DFT results

According to r2SCAN+rVV10, PdRh2Te6 (space group C2/m, monoclinic) has a unit cell volume of 435.6 Å³, a number of atoms in the cell of 18 and a volume per atom of 24.20 Å³.

At the r²SCAN level, β-lithium gallate shows a unit cell volume of 172.3 Å³ and a number of atoms in the cell of 16.

At the GGA-PBEsol level, W3Si (space group P42/nbc, tetragonal) shows a unit cell volume (Z = 8) of 474.0 Å³.

According to r2SCAN+rVV10, ZnFeAuSe3 (space group Cm, monoclinic) has a unit cell volume of 556.8 Å³ and a number of formula units Z of 4.

According to r2SCAN+rVV10, ZrCO4 (space group P-1) has a unit cell volume of 905.0 Å³ and a number of atoms in the cell of 72.

At the r²SCAN level, Y5Cu4Al (space group P4/mmm, tetragonal) shows a unit cell volume (Z = 1) of 213.3 Å³.

According to MACE-MPA-0 (machine-learned potential), Ru4Si3Ge (space group R3, rhombohedral) has a unit cell volume (hexagonal axes) of 325.4 Å³, a number of formula units Z of 3 and a volume per atom of 13.56 Å³.

According to MACE-MPA-0 (machine-learned potential), AlGeTe2 (space group R-3m, rhombohedral) has a unit cell volume (hexagonal axes) of 312.3 Å³, a number of atoms in the cell of 12 and a volume per atom of 26.02 Å³.

At the GGA-PBEsol level, NiAgRh2 (space group I4/mmm, tetragonal) shows a unit cell volume (Z = 2) of 108.6 Å³.

According to CHGNet 0.3.0 (machine-learned potential), A-type Lu2O3 (space group P-3m1) has a unit cell volume (5 atoms) of 63.53 Å³.

According to HSE, Zn3Cd2In2S8 (space group F222, orthorhombic) has a unit cell volume (60 atoms) of 1406 Å³.

According to r²SCAN, KCuO2 (space group Cmcm) has a unit cell volume (Z = 4) of 276.3 Å³.

According to r²SCAN, indium germanate (In2Ge2O7) (space group Fd-3m, cubic) has a unit cell volume (88 atoms) of 923.1 Å³ and a volume per atom of 10.49 Å³.

At the r²SCAN level, BaPb (space group Cmcm, orthorhombic) shows a unit cell volume (8 atoms) of 334.0 Å³.

At the GGA-PBE level, full-Heusler LiIrGa2 shows a unit cell volume of 226.2 Å³ and a number of formula units Z of 4.

According to PET-MAD-S 1.6 (machine-learned potential), HfTa3WC5 (space group Imm2, orthorhombic) has a unit cell volume of 223.2 Å³, a number of formula units Z of 2 and a volume per atom of 11.16 Å³.

According to GGA-PBEsol, cryolite-type Na3LuF6 has a unit cell volume of 279.5 Å³ and a number of atoms in the cell of 20.

According to PET-OMat-S (machine-learned potential), CoMoP2 (space group P63/mmc) has a unit cell volume (8 atoms) of 105.6 Å³ and a volume per atom of 13.20 Å³.

At the TM level, D022 NbPd3 shows a unit cell volume (8 atoms) of 121.0 Å³.

According to GGA-PBEsol, SrMgIrGa (space group R3m, rhombohedral) has a unit cell volume (hexagonal axes, 12 atoms) of 277.1 Å³.

At the PBE0 level, Zn7Hf8SbF48 (space group P-1) shows a unit cell volume (Z = 1) of 1037 Å³.

According to r²SCAN, B2 TaRu has a unit cell volume of 31.51 Å³ and a number of formula units Z of 1.

According to GGA-PBE, Mg4PdO5 (space group R-3m, rhombohedral) has a unit cell volume (hexagonal axes) of 304.5 Å³, a number of formula units Z of 3 and a volume per atom of 10.15 Å³.

According to TPSS, TaPt2Ni (space group I4/mmm, tetragonal) has a unit cell volume of 116.3 Å³ and a number of atoms in the cell of 8.

At the r2SCAN+rVV10 level, NiGa2Sb3 (space group P3m1, trigonal) shows a unit cell volume (Z = 13) of 1893 Å³.

At the r2SCAN+rVV10 level, Sr2CdZnO2S2 (space group P3m1, trigonal) shows a unit cell volume of 160.8 Å³, a number of atoms in the cell of 8 and a volume per atom of 20.10 Å³.

At the GGA-PBE level, BaSbCl (space group Cc, monoclinic) shows a unit cell volume of 456.8 Å³ and a number of formula units Z of 4.

At the PBE0+SOC level, InGa2As2Sb (space group Cm) shows a unit cell volume of 641.7 Å³ and a number of atoms in the cell of 24.

According to r2SCAN+D3(BJ), LiScTe2 (space group Pmma, orthorhombic) has a unit cell volume (Z = 2) of 203.6 Å³ and a volume per atom of 25.45 Å³.

At the r²SCAN level, TiWMn2 (space group Fm-3m) shows a unit cell volume of 208.3 Å³, a number of formula units Z of 4 and a volume per atom of 13.02 Å³.

At the r²SCAN level, Sc4ZrN2 (space group Immm, orthorhombic) shows a unit cell volume of 237.4 Å³ and a number of atoms in the cell of 14.

At the r²SCAN level, Zr6Co5Bi6 (space group Pmm2, orthorhombic) shows a unit cell volume of 351.2 Å³ and a number of formula units Z of 1.